{"compound": "CsCe2Br6", "space_group": "P-31m", "method": "HSE06", "largest absolute integrated magnetization in any Ce atomic sphere [μ_B]": 1.30}
{"compound": "LaPdO3", "space_group": "R-3c", "method": "HSE06", "largest absolute integrated magnetization in any Pd atomic sphere [μ_B]": 0.71}
{"compound": "CaCu3Cr4O12", "space_group": "Im-3", "method": "HSE06", "largest absolute integrated magnetization in any Cr atomic sphere [μ_B]": 2.29}
{"compound": "Ce2N2H", "space_group": "P-3m1", "method": "HSE06", "largest absolute integrated magnetization in any Ce atomic sphere [μ_B]": 0.52}
{"compound": "K2CuCdF6", "space_group": "P4/mmm", "method": "HSE06", "largest absolute integrated magnetization in any Cu atomic sphere [μ_B]": 0.84}
{"compound": "CuMg30NiO32", "space_group": "P4/mmm", "method": "HSE06", "largest absolute integrated magnetization in any Ni atomic sphere [μ_B]": 1.71, "largest absolute integrated magnetization in any Cu atomic sphere [μ_B]": 0.77}
{"compound": "KMg4Mn6O15", "space_group": "Im-3m", "method": "HSE06", "largest absolute integrated magnetization in any Mn atomic sphere [μ_B]": 3.09}
{"compound": "ordered Zr0.5Ti0.5I3", "space_group": "C2/m", "method": "HSE06", "largest absolute integrated magnetization in any Ti atomic sphere [μ_B]": 1.44}
{"compound": "NiTiF6", "space_group": "R-3", "method": "HSE06", "largest absolute integrated magnetization in any Ni atomic sphere [μ_B]": 1.77}
{"compound": "stringhamite (CaCuSiO4·H2O)", "method": "HSE06", "largest absolute integrated magnetization in any Cu atomic sphere [μ_B]": 0.74}
{"compound": "ordered K1.5Na0.5NO3", "space_group": "P-3m1", "method": "HSE06", "largest absolute integrated magnetization in any N atomic sphere [μ_B]": 0.28, "largest absolute integrated magnetization in any O atomic sphere [μ_B]": 0.10}
{"compound": "PbCo(SeO3)2", "space_group": "Pna2_1", "method": "HSE06", "largest absolute integrated magnetization in any Co atomic sphere [μ_B]": 2.62}
{"compound": "Rb3Pd2Br7", "space_group": "I4/mmm", "method": "HSE06", "largest absolute integrated magnetization in any Pd atomic sphere [μ_B]": 0.88}
{"compound": "Rb(O2)4F6", "space_group": "P-1", "method": "HSE06", "largest absolute integrated magnetization in any F atomic sphere [μ_B]": 0.48, "largest absolute integrated magnetization in any O atomic sphere [μ_B]": 0.44}
{"compound": "NiMoO(PO4)2", "space_group": "Pnma", "method": "HSE06", "largest absolute integrated magnetization in any Ni atomic sphere [μ_B]": 1.71}
{"compound": "CsU2(PO4)3", "space_group": "P2_1/c", "method": "HSE06", "largest absolute integrated magnetization in any U atomic sphere [μ_B]": 1.68}